According to r²SCAN+U+rVV10, low-temperature CrI3 has a constant-volume heat capacity at 50 K of 49.2 J/(mol K), a constant-volume heat capacity at 100 K of 76.8 J/(mol K), a constant-volume heat capacity at 200 K of 92.4 J/(mol K), a constant-volume heat capacity at 298 K of 96.4 J/(mol K), a constant-volume heat capacity at 600 K of 98.8 J/(mol K) and a constant-volume heat capacity at 1000 K of 99.6 J/(mol K).

At the r²SCAN+rVV10 level, PdTi2S6 (P-1, No. 2) shows a constant-volume heat capacity at 50 K of 36.9 J/(mol K), a constant-volume heat capacity at 100 K of 97.2 J/(mol K), a constant-volume heat capacity at 200 K of 170.1 J/(mol K), a constant-volume heat capacity at 298 K of 196.2 J/(mol K), a constant-volume heat capacity at 600 K of 216.9 J/(mol K) and a constant-volume heat capacity at 1000 K of 221.4 J/(mol K).

At the r²SCAN level, orthorhombic KH2PO4 shows a constant-volume heat capacity at 50 K of 26.4 J/(mol K), a constant-volume heat capacity at 100 K of 54.4 J/(mol K), a constant-volume heat capacity at 200 K of 87.2 J/(mol K), a constant-volume heat capacity at 298 K of 108.8 J/(mol K), a constant-volume heat capacity at 600 K of 151.2 J/(mol K) and a constant-volume heat capacity at 1000 K of 174.4 J/(mol K). Experimentally, KH2PO4 (I-42d) has a heat capacity of 28.3 cal/(mol K) (290 to 321 K).

According to r²SCAN, Zn2TeO5 (C2/c) has a constant-volume heat capacity at 50 K of 25.6 J/(mol K), a constant-volume heat capacity at 100 K of 65.6 J/(mol K), a constant-volume heat capacity at 200 K of 120.8 J/(mol K), a constant-volume heat capacity at 298 K of 151.2 J/(mol K), a constant-volume heat capacity at 600 K of 184.0 J/(mol K) and a constant-volume heat capacity at 1000 K of 193.6 J/(mol K).

At the r²SCAN+U+rVV10 level, KMnBr3 (Pnma, No. 62) shows a constant-volume heat capacity at 50 K of 62.0 J/(mol K), a constant-volume heat capacity at 100 K of 100.5 J/(mol K), a constant-volume heat capacity at 200 K of 117.5 J/(mol K), a constant-volume heat capacity at 298 K of 121.5 J/(mol K), a constant-volume heat capacity at 600 K of 124.0 J/(mol K) and a constant-volume heat capacity at 1000 K of 124.5 J/(mol K).

According to r²SCAN, YAl3N4 (Cm) has a constant-volume heat capacity at 50 K of 10.4 J/(mol K), a constant-volume heat capacity at 100 K of 37.6 J/(mol K), a constant-volume heat capacity at 200 K of 95.2 J/(mol K), a constant-volume heat capacity at 298 K of 134.4 J/(mol K), a constant-volume heat capacity at 600 K of 178.4 J/(mol K) and a constant-volume heat capacity at 1000 K of 191.2 J/(mol K).

At the r²SCAN level, DyAl3(BO3)4 (R32, No. 155) shows a constant-volume heat capacity at 50 K of 22 J/(mol K), a constant-volume heat capacity at 100 K of 80 J/(mol K), a constant-volume heat capacity at 200 K of 206 J/(mol K), a constant-volume heat capacity at 298 K of 290 J/(mol K), a constant-volume heat capacity at 600 K of 412 J/(mol K) and a constant-volume heat capacity at 1000 K of 462 J/(mol K).

According to r²SCAN, CaTi4(AsO4)6 (R-3) has a constant-volume heat capacity at 50 K of 98 J/(mol K), a constant-volume heat capacity at 100 K of 259 J/(mol K), a constant-volume heat capacity at 200 K of 494 J/(mol K), a constant-volume heat capacity at 298 K of 623 J/(mol K), a constant-volume heat capacity at 600 K of 784 J/(mol K) and a constant-volume heat capacity at 1000 K of 836 J/(mol K).

According to r²SCAN, Ba2BiF8 (Imm2, No. 44) has a constant-volume heat capacity at 50 K of 72 J/(mol K), a constant-volume heat capacity at 100 K of 152 J/(mol K), a constant-volume heat capacity at 200 K of 224 J/(mol K), a constant-volume heat capacity at 298 K of 249 J/(mol K), a constant-volume heat capacity at 600 K of 267 J/(mol K) and a constant-volume heat capacity at 1000 K of 272 J/(mol K).

At the r²SCAN+rVV10 level, Bi2Te2S (R3m) shows a constant-volume heat capacity at 50 K of 68.5 J/(mol K), a constant-volume heat capacity at 100 K of 102.5 J/(mol K), a constant-volume heat capacity at 200 K of 118.5 J/(mol K), a constant-volume heat capacity at 298 K of 121.5 J/(mol K), a constant-volume heat capacity at 600 K of 124.0 J/(mol K) and a constant-volume heat capacity at 1000 K of 124.5 J/(mol K).

At the r²SCAN+rVV10 level, BaCa2Te3 (P-3m1, No. 164) shows a constant-volume heat capacity at 50 K of 73.8 J/(mol K), a constant-volume heat capacity at 100 K of 120.0 J/(mol K), a constant-volume heat capacity at 200 K of 141.0 J/(mol K), a constant-volume heat capacity at 298 K of 145.8 J/(mol K), a constant-volume heat capacity at 600 K of 148.8 J/(mol K) and a constant-volume heat capacity at 1000 K of 149.4 J/(mol K).

At the r²SCAN level, NdNi2Ge2 (I4/mmm) shows a constant-volume heat capacity at 50 K of 39.5 J/(mol K), a constant-volume heat capacity at 100 K of 82.5 J/(mol K), a constant-volume heat capacity at 200 K of 110.5 J/(mol K), a constant-volume heat capacity at 298 K of 118.0 J/(mol K), a constant-volume heat capacity at 600 K of 123.0 J/(mol K) and a constant-volume heat capacity at 1000 K of 124.0 J/(mol K).

At the r²SCAN level, Ca4GeP4 (P42/nmc) shows a constant-volume heat capacity at 50 K of 45.9 J/(mol K), a constant-volume heat capacity at 100 K of 123.3 J/(mol K), a constant-volume heat capacity at 200 K of 187.2 J/(mol K), a constant-volume heat capacity at 298 K of 206.1 J/(mol K), a constant-volume heat capacity at 600 K of 219.6 J/(mol K) and a constant-volume heat capacity at 1000 K of 222.3 J/(mol K).

At the r²SCAN level, NaCrSe2 (R-3m, No. 166) shows a constant-volume heat capacity at 50 K of 26.0 J/(mol K), a constant-volume heat capacity at 100 K of 63.2 J/(mol K), a constant-volume heat capacity at 200 K of 88.0 J/(mol K), a constant-volume heat capacity at 298 K of 94.0 J/(mol K), a constant-volume heat capacity at 600 K of 98.4 J/(mol K) and a constant-volume heat capacity at 1000 K of 99.2 J/(mol K).

According to r²SCAN+rVV10, beta-AgI (P63mc) has a constant-volume heat capacity at 50 K of 32.6 J/(mol K), a constant-volume heat capacity at 100 K of 44.0 J/(mol K), a constant-volume heat capacity at 200 K of 48.2 J/(mol K), a constant-volume heat capacity at 298 K of 49.2 J/(mol K), a constant-volume heat capacity at 600 K of 49.8 J/(mol K) and a constant-volume heat capacity at 1000 K of 49.8 J/(mol K). As measured, it has a heat capacity of 13.01 cal/(mol K) (hexagonal, 298 K).

At the r²SCAN+rVV10 level, InSbSe3 (Pnma, No. 62) shows a constant-volume heat capacity at 50 K of 54.5 J/(mol K), a constant-volume heat capacity at 100 K of 94.5 J/(mol K), a constant-volume heat capacity at 200 K of 115.5 J/(mol K), a constant-volume heat capacity at 298 K of 120.5 J/(mol K), a constant-volume heat capacity at 600 K of 123.5 J/(mol K) and a constant-volume heat capacity at 1000 K of 124.5 J/(mol K).

According to r²SCAN, β-BiTaO4 has a constant-volume heat capacity at 50 K of 27.6 J/(mol K), a constant-volume heat capacity at 100 K of 58.2 J/(mol K), a constant-volume heat capacity at 200 K of 98.4 J/(mol K), a constant-volume heat capacity at 298 K of 118.8 J/(mol K), a constant-volume heat capacity at 600 K of 139.8 J/(mol K) and a constant-volume heat capacity at 1000 K of 145.8 J/(mol K). In experiments on BiTaO4 (phase not stated), the heat capacity is 119.3 J/(mol K) (298.15 K).

At the r²SCAN level, BaCaRu2O8 (R-3, No. 148) shows a constant-volume heat capacity at 50 K of 71 J/(mol K), a constant-volume heat capacity at 100 K of 138 J/(mol K), a constant-volume heat capacity at 200 K of 204 J/(mol K), a constant-volume heat capacity at 298 K of 236 J/(mol K), a constant-volume heat capacity at 600 K of 277 J/(mol K) and a constant-volume heat capacity at 1000 K of 290 J/(mol K).

At the r²SCAN+U level, Ca2NiTiO6 (R-3, No. 148) shows a constant-volume heat capacity at 50 K of 22 J/(mol K), a constant-volume heat capacity at 100 K of 73 J/(mol K), a constant-volume heat capacity at 200 K of 151 J/(mol K), a constant-volume heat capacity at 298 K of 192 J/(mol K), a constant-volume heat capacity at 600 K of 232 J/(mol K) and a constant-volume heat capacity at 1000 K of 243 J/(mol K).

According to r²SCAN, KH2C10O8S4 (P-1, No. 2) has a constant-volume heat capacity at 50 K of 90 J/(mol K), a constant-volume heat capacity at 100 K of 168 J/(mol K), a constant-volume heat capacity at 200 K of 270 J/(mol K), a constant-volume heat capacity at 298 K of 342 J/(mol K), a constant-volume heat capacity at 600 K of 482 J/(mol K) and a constant-volume heat capacity at 1000 K of 558 J/(mol K).

At the r²SCAN level, Sr2PtN2 (I4/mmm) shows a constant-volume heat capacity at 50 K of 34.5 J/(mol K), a constant-volume heat capacity at 100 K of 68.5 J/(mol K), a constant-volume heat capacity at 200 K of 96.5 J/(mol K), a constant-volume heat capacity at 298 K of 108.0 J/(mol K), a constant-volume heat capacity at 600 K of 119.5 J/(mol K) and a constant-volume heat capacity at 1000 K of 122.5 J/(mol K).

At the r²SCAN level, Sr5Sn3 (I4/mcm, No. 140) shows a constant-volume heat capacity at 50 K of 117.6 J/(mol K), a constant-volume heat capacity at 100 K of 172.0 J/(mol K), a constant-volume heat capacity at 200 K of 192.0 J/(mol K), a constant-volume heat capacity at 298 K of 196.0 J/(mol K), a constant-volume heat capacity at 600 K of 198.4 J/(mol K) and a constant-volume heat capacity at 1000 K of 199.2 J/(mol K).

According to r²SCAN, sodalite-type Cd4Al6O12S has a constant-volume heat capacity at 50 K of 80 J/(mol K), a constant-volume heat capacity at 100 K of 182 J/(mol K), a constant-volume heat capacity at 200 K of 320 J/(mol K), a constant-volume heat capacity at 298 K of 407 J/(mol K), a constant-volume heat capacity at 600 K of 515 J/(mol K) and a constant-volume heat capacity at 1000 K of 552 J/(mol K).

At the r²SCAN+rVV10 level, PH4Br (P4/nmm, No. 129) shows a constant-volume heat capacity at 50 K of 27.6 J/(mol K), a constant-volume heat capacity at 100 K of 45.0 J/(mol K), a constant-volume heat capacity at 200 K of 62.4 J/(mol K), a constant-volume heat capacity at 298 K of 75.6 J/(mol K), a constant-volume heat capacity at 600 K of 102.6 J/(mol K) and a constant-volume heat capacity at 1000 K of 122.4 J/(mol K).